Computed values

With r2SCAN+rVV10, we obtain for Fm-3m Pt(111) on P63/mmc MoS2(0001) (remark: this method failed a lab check: work of separation) a W_sep of 1.04 J/m2.
With r2SCAN+rVV10, we obtain for a film of CsF(110) on CsAu(110), lattice match 2 a W_sep of 0.558 J/m2, a smallest cross-interface atomic separation of 2.81 angstrom and an interface dipole potential step ΔV of -0.761 eV.